Calculated properties

Ni3Ag2Cu2 (space group C2/m) by DFT (PBEsol) → total magnetic moment 0.12 μB per formula unit
chromium silicon telluride (CrSiTe$_{3}$) (space group R-3, no. 148) by r²SCAN+rVV10 → net moment 3.0 μB/formula unit
TlCdCrF$_{5}$ (space group Pmmm, no. 47) by r²SCAN+U → net magnetisation 0.00 μB per formula unit
FrCrS$_{2}$ (space group R-3m, no. 166) by PBEsol+SOC (remark: another spin order may be lower) → magnetic moment per formula unit 3.0 μB
YGe64 (space group P-43m) by r2SCAN meta-GGA → total spin moment 0.00 μB per formula unit
Pd$_{3}$CuZn$_{5}$ (space group I4mm, no. 107) by r2SCAN meta-GGA → total magnetic moment per formula unit 0.00 μB
Co$_{2}$PtNi$_{3}$Al$_{6}$ (space group P2/m, no. 10) by DFT (PBEsol) (remark: another spin order may be lower) → magnetic moment per formula unit 1.06 μB
MoSi (space group P4/nmm) by r2SCAN meta-GGA → magnetic moment per formula unit 0.00 μB
Ruddlesden-Popper Sr3Fe2O6 (space group I4/mmm) by r2SCAN meta-GGA → net magnetic moment 0.00 μB per formula unit
TiFePt$_{2}$ (space group Fmmm, no. 69) by PBEsol+SOC (remark: another spin order may be lower) → magnetic moment 2.44 μB/formula unit
Sr$_{2}$TeCl$_{2}$ (space group P-3m1, no. 164) by r²SCAN+rVV10 → total spin moment per formula unit 0.00 μB
Ag4Br5Cl (space group Cm) by r²SCAN+rVV10 → magnetic moment per formula unit 0.00 μB
Sc$_{4}$Fe$_{3}$Ru (space group Im-3m, no. 229) by r2SCAN meta-GGA (remark: another spin order may be lower) → total spin moment 5.46 μB/formula unit
Cs$_{2}$RbBi (space group P6$_{3}$/mmc, no. 194) by r²SCAN+rVV10 → total spin moment 0.00 μB/formula unit
La3Mg2SbO9 (space group P1) by r2SCAN meta-GGA → magnetic moment 0.00 μB/formula unit
TlMnZrF$_{7}$ (space group Cmcm, no. 63) by r²SCAN+U (remark: the magnetic order is undecided) → total magnetization per formula unit 0.00 μ_B
TiMnO$_{3}$ (space group R3c, no. 161) by optB86b-vdW+U → total spin moment 0.00 μB per formula unit
Cu6SnO3 (space group R-3) by r2SCAN meta-GGA → net moment per formula unit 0.00 μB
CsLiS (space group P4/nmm) by r²SCAN+rVV10 → magnetic moment 0.00 μB per formula unit
NaEuPO$_{4}$ (space group Ama2, no. 40) by r2SCAN meta-GGA (remark: the magnetic order is undecided) → net magnetic moment 7.0 μB/formula unit
Sr$_{2}$FeNiO$_{5}$ (space group Fmm2, no. 42) by r2SCAN meta-GGA → total magnetic moment per formula unit 0.00 μB
fluorite-type chromium dioxide by LAK (remark: another spin order may be lower) → net magnetic moment 2.00 μB per formula unit
UPu$_{2}$Cl$_{8}$ (space group C2/m, no. 12) by r²SCAN+rVV10 → magnetic moment per formula unit 8.00 μB
Sc5Te3 (space group P63/mcm) by r2SCAN meta-GGA → total magnetic moment per formula unit 0.00 μB
Ag$_{2}$Sb$_{2}$MnSe$_{6}$ (space group C2/m, no. 12) by r²SCAN+rVV10 (remark: another spin order may be lower) → total spin moment 4.19 μB/formula unit
Na4CoP2O8 (space group P-1) by PBE+U (remark: another spin order may be lower) → total magnetic moment per formula unit 3.0 μB
NaI (space group P63/mmc) by r2SCAN meta-GGA → magnetic moment 0.00 μB per formula unit
FePd$_{6}$Sb (space group P4/mmm, no. 123) by DFT-LDA (remark: other calculations of this phase find no net moment) → magnetic moment 4.50 μB/formula unit
Co$_{5}$Ni$_{4}$ (space group I4/mmm, no. 139) by OFR2 → total magnetization per formula unit 10.96 μ_B
paramontroseite vanadium dioxide by optB88-vdW → magnetic moment 1.00 μB/formula unit
TiCu3Al (space group Cmcm) by r2SCAN meta-GGA → total magnetic moment 0.00 μB/formula unit
Y$_{3}$ZrO (space group Pm-3m, no. 221) by r2SCAN meta-GGA → total magnetic moment 0.00 μB per formula unit